TiW [Cmmm, orthorhombic], partner: Cu(111), face: (0 1 0) by r²SCAN -> work of adhesion to Cu(111) by r2SCAN 3.53 J/m², wetting ratio with Cu(111) by r2SCAN 1.127, energy of the interface with Cu(111) by r2SCAN 0.58 J/m²